First-principles data

tetragonal MgMnSe2 (space group #115) by HSE06 → theoretical smallest direct band-gap energy Eg,dir 3.51 eV
trigonal CaBiRhO6 (space group #163) by r²SCAN → bulk modulus B0 99 GPa
tetragonal Y2ScZrO (space group #123) by r²SCAN → EFG Vzz (Y) 4.61 ×10²¹ V/m², Y quadrupolar asymmetry parameter ηQ 0.43, EFG Vzz (Sc) 2.02 ×10²¹ V/m², Sc quadrupolar asymmetry parameter ηQ 0.00, modulus of the scandium nuclear quadrupole coupling e²Qq/h 10.7 MHz, highest-frequency Sc NQR line 2.30 MHz
Zr2Ti3Ge4 (space group P21/c) by r²SCAN → nearest-neighbour bond length d(Ti–Ge) 2.54 angstrom, nearest-neighbour bond length d(Zr–Ge) 2.75 angstrom
hexagonal Zr5ZnSn3 (space group #193) by MS-B86bl → N(E) within ~0.4 eV of EF 0.713 states/eV per atom
Ir2ZnIn (space group P4/mmm) by r²SCAN → real part ε1 of the complex permittivity for 633 nm light 1.0, ε2 at 633 nm 17
cubic HfCrRuAl (space group #216) by r²SCAN → elastic constant C11 284 GPa, elastic constant C12 111 GPa, elastic constant C44 122 GPa
rhombohedral Co4P4Se3S (space group #146), using the Rh4P4Se3S cell parameters by HLE16 → me* 0.70 m_0